Computed values

Calculations on Fm-3m Pd(100) on I4/mmm Ba2ZrS4(001) with r2SCAN+rVV10 yield a minimum distance across the interface d_min of 2.25 angstrom and a potential step due to the interface dipole of 1.89 eV.
Calculations on PtGe3P2 (space group P1, No. 1) with r²SCAN yield a bulk/shear modulus ratio of 1.47, a longitudinal sound velocity of 5.55 km/s, a transverse wave speed c_T of 3.32 km/s, a Debye sound velocity v_D of 3.67 km/s, a Debye temperature of 413 K and a minimum phonon thermal conductivity of 0.97 W m-1 K-1.
Calculations on CaFe2O4-type Ga2CaO4 (at 300 K) with r²SCAN yield a median phonon mean free path for heat conduction of 25 nm, a median v_g of heat-carrying phonons of 3.8 km/s and a median lifetime of the phonons responsible for heat conduction of 5.8 ps.
With HSE06, we obtain for CrFe3Li3O8 (space group C2/m, No. 12) a maximum magnitude of the atomic-sphere moment μ(Fe) of 4.03 Bohr magnetons, a maximum magnitude of the atomic-sphere moment μ(Cr) of 1.72 Bohr magnetons and a maximum magnitude of the atomic-sphere moment μ(O) of 0.21 Bohr magnetons.